First-principles data

orthorhombic SrCu2O3 (Cmmm), Cu 2p core level, reference: copper, in space group 225; r2SCAN meta-GGA (remark: Divalent Cu's line probably comes out about 2 eV too low, so even the shift's sign may be wrong); core-level binding energy shift due to initial-state effects -0.17 eV
monoclinic LaNbO4, La 3d core level, reference: fcc lanthanum, in space group 225; r2SCAN meta-GGA; core-level binding energy shift due to initial-state effects -3.59 eV